When CdSiN2 (space group Pna21) is calculated with HSE06 with spin-orbit coupling, the ΔE_valley (VBM, HSE06) is 0.000 meV, the Rashba contribution to the spin texture at the conduction band edge (HSE06) is 0.00 % and the Rashba-like share of the spin pattern at the top of the valence band (HSE06 hybrid functional) is 0.00 %.